DFT results

Calculations on Sc2Co2In [Cmmm] with r²SCAN + spin-orbit coupling yield a spin magnetisation of 0.24 T.
Calculations on FeCo8 [I4/mmm] with r²SCAN + spin-orbit coupling yield a spin magnetisation of 2.08 T.
With r²SCAN + spin-orbit coupling, we obtain for Ni9Cu2Zn [P4/mmm] a spin magnetisation of 0.42 T.
Calculations on Fe3NiRh2 [Cmmm] with r²SCAN + spin-orbit coupling yield a spin magnetisation of 1.88 T.
Calculations on CrMn2FeN [P4/mmm] with r²SCAN + spin-orbit coupling yield a spin magnetisation of 1.25 T.
With r²SCAN + spin-orbit coupling, we obtain for Ni6IrZn [P4/mmm] a spin magnetisation of 0.61 T.
Calculations on Ag2TcF6 [P42/mnm] with r²SCAN + spin-orbit coupling yield a spin magnetisation of 0.24 T.
Calculations on TiCr3Ni12 [P4/mmm] with r²SCAN + spin-orbit coupling yield a spin magnetisation of 0.44 T.
With r²SCAN + spin-orbit coupling, we obtain for Nb3Co5B2 [P4/mbm] a spin magnetisation of 0.60 T.
Calculations on YZr2Fe9 [R-3m] with r²SCAN + spin-orbit coupling yield a spin magnetisation of 1.21 T.
Calculations on Fe3Rh2Pd3 [Pmmm] with r²SCAN + spin-orbit coupling yield a spin magnetisation of 1.35 T.
With r²SCAN + spin-orbit coupling, we obtain for V3Co5 [Cmmm] a spin magnetisation of 0.58 T.